DFT results

KCu4AsS4 (P21), K vacancy, in the growth that favours it most
functional: r2SCAN with HSE06 band edges
E$_{form}$ (E$_F$ at midgap): 0.30 eV

Rb$_2$HgMnCl$_6$ (Fm$\bar{3}$m)
functional: r2SCAN+U+rVV10
E$_{hull}$: 24 meV per atom
theoretical density: 3.91 g/cc
DFT+SOC formation energy: -1.642 eV per atom